DFT results

DFT (PBEsol) predicts that ZrCo2Si2 in I4/mmm has a conventional cell volume (10 atoms) of 131.4 Å³.